Simulation summary

Compound; Space group; System; Functional; Remark; Result
Ba1 In2 O4; P2₁/m, No. 11; fluorine dopant on an oxygen site, site 2e at 0.04 0.25 0.69, in the growth that favours it most; r2SCAN with HSE06 band edges; -; "formation energy at the VBM for charge state +1 -2.01 eV; formation energy at the VBM for charge state 0 1.66 eV; formation energy at the VBM for charge state -1 5.38 eV"
Al2 Ba1 Ga2 O7; R32, No. 155; -; DFT-r2SCAN; -; formation energy from the elements -2.54 eV/atom
Cu3 S4 Sb1; P-43m, No. 215; +2.4% uniaxial strain along [111]; DFT-r2SCAN; -; lowest Γ-point phonon frequency excluding acoustic modes (imaginary reported as negative) 75.39 cm-1
Lu4 O5; C2/m, No. 12; -; r2SCAN+rVV10; -; volume per atom 14.6 A^3/atom
N2 Sc1 Zr2; Immm, No. 71; -; DFT-r2SCAN; -; "plasma frequency 4.30 eV; Fermi-surface rms average of v_F 4.15 ×10⁵ m/s; interconnect figure of merit ρλ 12.7 ×10⁻¹⁶ Ω m²; ħω_p,min 3.93 eV; maximum plasma frequency 4.88 eV; resistivity–mean free path product along the best axis 11.4 ×10⁻¹⁶ Ω m²"
Al1 Pt2 V1; P4/mmm, No. 123; -; DFT-r2SCAN; -; "N(E_F) with SOC 0.31 per eV per atom; E_coh (SOC) 5.47 eV/atom"
B4 Fe5 La2; Fmmm, No. 69; -; DFT-r2SCAN; -; "magnitude of the B quadrupole coupling constant 0.542 MHz; highest NQR transition frequency for B 0.271 MHz"
α-MoO3; Pnma; interstitial Li; DD-RSH-CAM; further charges may be stable; "(1+/0) donor level above the valence band 3.82 eV; (1+/0) donor level below the conduction band 0.86 eV"
C1 Ti4; R-3m, No. 166; -; DFT-r2SCAN; -; "plasma frequency 2.84 eV; Fermi-surface rms average of v_F 2.39 ×10⁵ m/s; interconnect figure of merit ρλ 15.3 ×10⁻¹⁶ Ω m²; ħω_p,min 2.11 eV; maximum plasma frequency 3.14 eV; resistivity–mean free path product along the best axis 12.8 ×10⁻¹⁶ Ω m²"
Ir3 Np2 P4 Tc1; P-4m2, No. 115; -; DFT-r2SCAN; -; absolute local spin moment on Np including SOC 3.39 Bohr magnetons
In5S5Br; Pmn21; electrons; HSE06 with spin–orbit coupling; -; "maximum power factor per unit relaxation time (PF/τ) at 300 K 10 ×10¹⁰ W/(m K² s); maximum power factor per unit relaxation time (PF/τ) at 600 K 20 ×10¹⁰ W/(m K² s); maximum power factor per unit relaxation time (PF/τ) at 900 K 27 ×10¹⁰ W/(m K² s)"
Li4 Se4 Si1; Cmcm, No. 63; -; DFT-r2SCAN; -; r2SCAN band gap before spin-orbit correction 2.44 eV
Ag2 As1 Ba1 Sb1 Sr1; Imm2, No. 44; -; DFT-PBEsol; -; volume per atom 27.3 A^3/atom
B-tantalum pentoxide; -; indium dopant on a tantalum site; r2SCAN with HSE06 band edges; further charges may be stable; "ZPL energy for electron capture by the -1 charge state 3.43 eV; relaxation energy for electron capture in charge state -1 1.44 eV; mean phonon energy ħω for electron capture at q = -1 53 meV; lower bound on the Huang–Rhys factor S for electron capture in charge state -1 27.3; classical activation energy for non-radiative electron capture by a centre of charge -1 0.69 eV; peak photon energy emitted if electron capture by the -1 charge state is radiative 1.99 eV"
As1 C1 Hf2; P6₃/mmc, No. 194; -; LAK; -; formation energy from the elements -1.01 eV/atom
KTe2O6; C2/m; -; DFT-r2SCAN; -; r2SCAN band gap before spin-orbit correction 1.66 eV